compound  symmetry  method  result
ScInTe3  R3m  HSE06+D3  unit cell volume (hexagonal axes) 465.0 Å³; number of atoms in the cell 15
Fe2(TeO3)3  P63/m  r2SCAN  unit cell volume 428.4 Å³; number of formula units Z 2
AuBi3  Fm-3m  PBEsol  unit cell volume (16 atoms) 429.1 Å³
V2O3F  Amm2  r²SCAN+U  unit cell volume (12 atoms) 125.5 Å³